Simulation summary

At the r²SCAN+U level, MgTi$_{3}$O$_{4}$ (#221) shows an energy gain of the lowest magnetic state found (collinear or noncollinear) over the trial's own order of 1.6 meV per magnetic atom, an energy lowering due to spin noncollinearity with the structure frozen of 1.4 meV per magnetic atom, a spin-spin angle θ$_{ij}$ of the nearest noncollinear pair of 90 °, an energy lowering from the most stable collinear to a non-collinear spin structure of 1.6 meV per magnetic atom, a noncoplanar stabilization energy relative to the most stable coplanar or collinear spin configuration of 0.4 meV per magnetic atom and an energy of the FM state above the lowest magnetic order (collinear or noncollinear) of 180 meV per magnetic atom.
At the r2SCAN meta-GGA level, Li$_{4}$As$_{2}$O$_{7}$ (#2) shows a square root of the a-axis mean-square displacement of Li at 298 K of 0.109 Å, a b-axis RMS displacement of Li at 298 K of 0.121 Å, a 298 K rms displacement ⟨u_c²⟩^(1/2) of lithium atoms of 0.116 Å, a square root of the a-axis mean-square displacement of As at 298 K of 0.081 Å, a b-axis RMS displacement of As at 298 K of 0.080 Å and a 298 K rms displacement ⟨u_c²⟩^(1/2) of arsenic atoms of 0.081 Å.
According to r2SCAN meta-GGA, LaRh$_{3}$Zn$_{2}$ (#191) has an ε$_{1}$ at 633 nm of -8.7 and an imaginary dielectric function ε$_{2}$(633 nm) of 17.
According to r²SCAN+D3(BJ), MgBi$_{2}$F$_{12}$ (#2) has a unit cell dimension a of 5.035 Å, a lattice constant b of 5.452 Å, a lattice parameter c of 8.666 Å, a density of 5.494 g cm⁻³, a mean NN distance of 1.977 Å and a Bi–neighbour distance averaged over the 6 closest atoms of 2.012 Å.
At the r2SCAN meta-GGA level, YNiC (#131) shows a formation energy from the elements of -0.5 eV per atom.
At the GW (G0W0@r²SCAN) level, TlVO$_{3}$ (#57) shows a spectral weight of the quasiparticle peak at the VBM of 0.75 and a spectral weight of the quasiparticle peak at the CBM of 0.73.
At the HSE06 hybrid DFT level, a (010)-oriented alpha-Na$_{2}$UO$_{4}$ surface (top layer NaO, then O, from the bulk band edges) shows a valence band maximum below the vacuum level of 6.1 eV.
According to r2SCAN meta-GGA, Ag$_{2}$TeSe$_{3}$ (#71) has a mean Ag Bader volume of 19.1 Å3, a mean Te Bader volume of 23.5 Å3 and a mean Se Bader volume of 24.9 Å3.
According to r2SCAN meta-GGA, MgPtTeO$_{6}$ (#163) has a calculated E$_{gap}$ of 2.6 eV.
At the r²SCAN+rVV10 level, CsVH$_{2}$Cl$_{8}$ (#12) shows a mean Bader charge on cesium atoms of 0.89 e, a mean Bader charge on vanadium atoms of 2.01 e, a mean Bader charge on hydrogen atoms of 0.38 e and a mean Bader charge on chlorine atoms of -0.46 e.
At the r²SCAN+rVV10 level, Pr$_{2}$(C$_{2}$O$_{4}$)$_{3}$·6H$_{2}$O (#2) shows a mean Bader charge on praseodymium atoms of 2.37 e, a mean Bader charge on hydrogen atoms of 0.64 e, a mean Bader charge on carbon atoms of 1.76 e and a mean Bader charge on oxygen atoms of -1.27 e.
At the r2SCAN meta-GGA level, Ca$_{2}$Pd$_{2}$AgAu$_{5}$ (#127) shows a Pd NQCC (absolute value) of 154 MHz, a highest Pd NQR frequency of 44.7 MHz, an electric field gradient (EFG) V$_{zz}$ at silver nuclei of -5.22 ×10²¹ V/m² and an asymmetry parameter η of the Ag EFG tensor of 0.00.
At the HSE06+SOC level, hole transport in CuBS$_{2}$ (#4) shows a thermoelectric power at 900 K and a carrier density of 1e+18 cm⁻³ of 822 μV/K, a thermoelectric power at 900 K and a carrier density of 1e+19 cm⁻³ of 624 μV/K, a thermoelectric power at 900 K and a carrier density of 1e+20 cm⁻³ of 426 μV/K and a thermoelectric power at 900 K and a carrier density of 1e+21 cm⁻³ of 231 μV/K.
According to DFT-LDA, Ni$_{2}$PtP (#63) has an atomic volume of 11 Å³ per atom.
At the r²SCAN+rVV10 level, Ca$_{5}$Bi$_{3}$O (#140) (remark: metallic, and in good metals electrons carry most of the heat) shows a ratio of bulk modulus to shear modulus of 2.15, a speed of sound (longitudinal) of 3.50 km/s, a S-wave velocity V$_{S}$ of 1.87 km/s, a Debye-averaged speed of sound of 2.09 km/s, a T$_{Debye}$ of 205 K and a theoretical minimum κ$_{L}$ of 0.44 W m⁻¹ K⁻¹.
At the r2SCAN meta-GGA level, MgHfIrAl (#216) (remark: without LO-TO splitting) shows a highest-frequency Γ mode without LO–TO splitting of 342 1/cm.
At the r²SCAN+U level, trirutile V$_{2}$WO$_{6}$ (T/K = 600) shows a 50% thermal conductivity accumulation frequency of 78 1/cm and a 90% thermal conductivity accumulation frequency of 263 1/cm.
According to r2SCAN meta-GGA, MgZn$_{3}$S$_{3}$Se (#8) has an arithmetic mean of the Voigt and Reuss shear moduli of 28.86 GPa, a Hill-averaged Young's modulus of 76.06 GPa, a Voigt-Reuss-Hill Poisson ratio ν$_{VRH}$ of 0.318, a polycrystalline longitudinal sound velocity of 5.261 km/s and a v$_{t}$ (polycrystal) of 2.719 km/s.
At the r2SCAN meta-GGA level, a (010)-oriented orthorhombic La$_{2}$CuO$_{4}$ surface (top layer O, then La) shows a surface formation energy of 1.2 J m-2.
At the PET-OMAD-S (machine-learned potential) level, D0a TiCu$_{3}$ (uniaxial [100] strain of -0.5%) (remark: without LO-TO splitting) shows a highest-frequency Γ mode without LO–TO splitting of 276 1/cm.
According to Boltzmann equation in r²SCAN, SrCa$_{3}$O$_{4}$ (#65) (temperature: 600) has a lattice thermal conductivity (κ$_{xx}$ + κ$_{yy}$ + κ$_{zz}$)/3 at 600 K in r2SCAN of 4.37 W m⁻¹ K⁻¹, a lattice thermal conductivity along the least conductive direction at 600 K (BTE, r2SCAN) of 3.93 W m⁻¹ K⁻¹, an anisotropy factor κ$_{lat}$(max)/κ$_{lat}$(min) at T = 600 K from the BTE with the r2SCAN meta-GGA of 1.22, a mean phonon Γ/ω at 600 K (r2SCAN BTE) of 6.37 % and a wave-like tunneling fraction of the lattice thermal conductivity at 600 K from the Boltzmann transport equation with r2SCAN of 11.19 %.
According to r2SCAN meta-GGA, ScTiW$_{2}$ (#129) has a largest site-resolved magnetic moment of 0.55 μB, a J$_{s}$ of 0.00 T, an absolute DOS spin polarization at E$_{F}$ of 0.00 % and an energetic preference for ferromagnetism over the lowest-lying alternative ordering of -5.9 meV per magnetic atom.
At the r2SCAN meta-GGA level, MoBe$_{12}$ (#139) (remark: metallic, and in good metals electrons carry most of the heat) shows a ratio of bulk modulus to shear modulus of 0.88, a speed of sound (longitudinal) of 10.8 km/s, a S-wave velocity V$_{S}$ of 7.27 km/s, a Debye-averaged speed of sound of 7.94 km/s, a T$_{Debye}$ of 1163 K and a theoretical minimum κ$_{L}$ of 3.4 W m⁻¹ K⁻¹.
At the r²SCAN+SOC level, CB electrons in SnV$_{4}$O$_{12}$ (#5) (remark: The electrons are so heavy that they may hop rather than move in bands, which the calculation assumes) shows a (PF/τ)_max (300 K) of 8.3 ×10¹⁰ W/(m K² s), a (PF/τ)_max (600 K) of 9.0 ×10¹⁰ W/(m K² s) and a (PF/τ)_max (900 K) of 9.3 ×10¹⁰ W/(m K² s).